Calculated properties

Formula & Space group & Method & Result \\
\hline
trigonal Hg$_4$Zn$_2$Se$_5$Te & P3m1 & Stillinger-Weber (force field) & unit cell volume 323.9 Å³; number of formula units Z 1 \\
SrMg5As4 & P-3m1 & PET-OMAD-S (machine-learned potential) & unit cell volume 227.4 Å³; number of formula units Z 1 \\
rhombohedral GeSc$_2$Te$_4$ & R$\bar{3}$m & DFT (LDA) & unit cell volume (hexagonal axes) 595.8 Å³; number of atoms in the cell 21 \\
Ge5S3Se7 & Cm & rev-vdW-DF2 & unit cell volume 674.4 Å³; number of formula units Z 2 \\
NbWTi2Si4 & Pmm2 & DFT-PBEsol & unit cell volume 119.0 Å³; number of atoms in the cell 8 \\
CoAg4Cu5 & P3m1 & DFT-r2SCAN & unit cell volume (10 atoms) 139.9 Å³; volume per atom 13.99 Å³ \\
monoclinic GeSe$_2$O$_8$ & C2/m & r2SCAN+D3(BJ) & unit cell volume (22 atoms) 304.2 Å³; volume per atom 13.83 Å³ \\
Ti$_2$CSn MAX phase & - & DFT-PBE & unit cell volume 120.3 Å³; number of atoms in the cell 8; volume per atom 15.03 Å³ \\
potarite (PdHg) & - & DFT-r2SCAN & unit cell volume 34.98 Å³; number of formula units Z 1 \\
triclinic Sc$_3$CuO$_6$ & P$\bar{1}$ & MACE-MPA-0 (machine-learned potential) & unit cell volume 112.1 Å³; number of atoms in the cell 10 \\
tetragonal TaNi$_2$Ge$_3$ & P4/mmm & HSEsol & unit cell volume (Z = 1) 81.27 Å³; volume per atom 13.54 Å³ \\
cubic TiVFeCo & F$\bar{4}$3m & SevenNet-0 (machine-learned potential) & unit cell volume 203.4 Å³; number of formula units Z 4 \\
rhombohedral CaLaIr$_3$Rh & R$\bar{3}$m & DFT-r2SCAN & unit cell volume (hexagonal axes, 36 atoms) 665.2 Å³; volume per atom 18.48 Å³ \\
Li2CdPb & P-6m2 & DFT-r2SCAN & unit cell volume (4 atoms) 87.59 Å³; volume per atom 21.90 Å³ \\
rhombohedral Ga$_3$AlN$_2$P$_2$ & R3m & HISS & unit cell volume (hexagonal axes) 366.1 Å³; number of formula units Z 3; volume per atom 15.25 Å³ \\
tetragonal NbAs (niobium arsenide) & I4$_1$md & DFT-PBEsol & unit cell volume 137.2 Å³; number of formula units Z 4; volume per atom 17.15 Å³ \\
InS & Pnnm & DFT-r2SCAN & unit cell volume (8 atoms) 198.7 Å³ \\
Ge3Sb2Se3Te3 & C2/m & DFT-PBE & unit cell volume 620.0 Å³; number of formula units Z 2; volume per atom 28.18 Å³ \\
tetragonal Ta$_5$W$_3$ & P4/mmm & DFT (LDA) & unit cell volume 131.9 Å³; number of atoms in the cell 8 \\
rock-salt magnesium sulfide & - & DFT-PBE & unit cell volume 145.9 Å³; number of atoms in the cell 8 \\
tetragonal Pd$_3$Au$_2$Bi & P4/mmm & DFT-r2SCAN & unit cell volume (Z = 2) 210.4 Å³ \\
GaAl4As5 & I-4m2 & SCAN & unit cell volume 455.5 Å³; number of formula units Z 2 \\
triclinic Y$_4$Zr$_3$O$_{12}$ & P$\bar{1}$ & DFT-r2SCAN & unit cell volume (19 atoms) 251.9 Å³ \\
PbCu2O3 & C2/c & DFT-r2SCAN & unit cell volume (Z = 4) 325.7 Å³ \\